First-principles data

According to r2SCAN meta-GGA, LaTiGe3 (P63/mmc) has a small-sphere absorption in water over the 400–700 nm range of 10 μm²/μm³ and a small-sphere absorption in water over the 700–1350 nm range of 4.5 μm²/μm³.
At the r2SCAN meta-GGA level, Ca3Pd8In (R3m) shows a small-sphere absorption in water over the 400–700 nm range of 20 μm²/μm³ and a small-sphere absorption in water over the 700–1350 nm range of 4.0 μm²/μm³.
According to r2SCAN meta-GGA, La2Pd3Ga (Fmmm) has a small-sphere absorption in water over the 400–700 nm range of 19 μm²/μm³ and a small-sphere absorption in water over the 700–1350 nm range of 6.6 μm²/μm³.
According to r2SCAN meta-GGA, Sr2LaCu6 (P6/mmm) has a small-sphere absorption in water over the 400–700 nm range of 25 μm²/μm³ and a small-sphere absorption in water over the 700–1350 nm range of 6.5 μm²/μm³.
According to r2SCAN meta-GGA, Sc4Pd7Ge6 (Im-3m) has a small-sphere absorption in water over the 400–700 nm range of 18 μm²/μm³ and a small-sphere absorption in water over the 700–1350 nm range of 5.0 μm²/μm³.
At the r2SCAN meta-GGA level, YPdPtZn (R3m) shows a small-sphere absorption in water over the 400–700 nm range of 21 μm²/μm³ and a small-sphere absorption in water over the 700–1350 nm range of 5.3 μm²/μm³.
At the r2SCAN meta-GGA level, Zn2InGa2 (P4/mbm) shows a small-sphere absorption in water over the 400–700 nm range of 2.3 μm²/μm³ and a small-sphere absorption in water over the 700–1350 nm range of 0.50 μm²/μm³.
According to r2SCAN meta-GGA, ZrNbGa6 (P4/mmm) has a small-sphere absorption in water over the 400–700 nm range of 6.3 μm²/μm³ and a small-sphere absorption in water over the 700–1350 nm range of 3.2 μm²/μm³.
According to r2SCAN meta-GGA, SrGe2 (strontium digermanide) (R-3m) has a small-sphere absorption in water over the 400–700 nm range of 8.3 μm²/μm³ and a small-sphere absorption in water over the 700–1350 nm range of 1.9 μm²/μm³.
According to r2SCAN meta-GGA, LaAu2Ga2 (I4/mmm) has a small-sphere absorption in water over the 400–700 nm range of 26 μm²/μm³ and a small-sphere absorption in water over the 700–1350 nm range of 5.2 μm²/μm³.
At the r2SCAN+rVV10 level, BaGaBi (P63mc) shows a small-sphere absorption in water over the 400–700 nm range of 11 μm²/μm³ and a small-sphere absorption in water over the 700–1350 nm range of 4.5 μm²/μm³.
At the r2SCAN meta-GGA level, Sc4MgCu5 (P4/mmm) shows a small-sphere absorption in water over the 400–700 nm range of 27 μm²/μm³ and a small-sphere absorption in water over the 700–1350 nm range of 7.2 μm²/μm³.
At the r2SCAN meta-GGA level, MoCrMn4 (F-43m) shows a small-sphere absorption in water over the 400–700 nm range of 10 μm²/μm³ and a small-sphere absorption in water over the 700–1350 nm range of 3.6 μm²/μm³.
According to r2SCAN meta-GGA, SrZn6Si2 (P4/mmm) has a small-sphere absorption in water over the 400–700 nm range of 9.1 μm²/μm³ and a small-sphere absorption in water over the 700–1350 nm range of 4.2 μm²/μm³.
At the r2SCAN meta-GGA level, LuNiGa (Pnma) shows a small-sphere absorption in water over the 400–700 nm range of 19 μm²/μm³ and a small-sphere absorption in water over the 700–1350 nm range of 5.7 μm²/μm³.
According to r2SCAN meta-GGA, CaLaRh2As2 (Imm2) has a small-sphere absorption in water over the 400–700 nm range of 22 μm²/μm³ and a small-sphere absorption in water over the 700–1350 nm range of 6.5 μm²/μm³.